Calculated properties

With r2SCAN+rVV10, we obtain for Cs2Ag2ThSe4 (C2/m) a specific heat at constant volume at 298 K of 0.213 J/g·K.

With r2SCAN, we obtain for Cu3VTe2Se2 (Cmm2) a specific heat at constant volume at 298 K of 0.287 J/g·K.

With r2SCAN, we obtain for cubic perovskite CsCaH3 a specific heat at constant volume at 298 K of 0.459 J/g·K.

With r2SCAN, we obtain for KNaGeO3 (Pna21) a specific heat at constant volume at 298 K of 0.656 J/g·K.

With r2SCAN+U+rVV10, we obtain for CrRhBr6 (C2) a specific heat at constant volume at 298 K of 0.298 J/g·K.

Calculations on K2Na2CeO4 (C2/m) with r2SCAN yield a specific heat at constant volume at 298 K of 0.602 J/g·K.

With r2SCAN+rVV10, we obtain for MgGaAlTe3Se (P1) a specific heat at constant volume at 298 K of 0.280 J/g·K.

With r2SCAN, we obtain for Ag5(PO4)Te (P4/nmm) a specific heat at constant volume at 298 K of 0.297 J/g·K.

With r2SCAN, we obtain for Ga2P3O9F3 (P63/m) a specific heat at constant volume at 298 K of 0.638 J/g·K.

Calculations on CaYO(BO3) (Pnma) with r2SCAN yield a specific heat at constant volume at 298 K of 0.597 J/g·K.

Calculations on laurionite-type Sr(OH)I with r2SCAN yield a specific heat at constant volume at 298 K of 0.344 J/g·K.

Calculations on K2Mn(SeO3)2 (R-3m) with r2SCAN+U yield a specific heat at constant volume at 298 K of 0.573 J/g·K.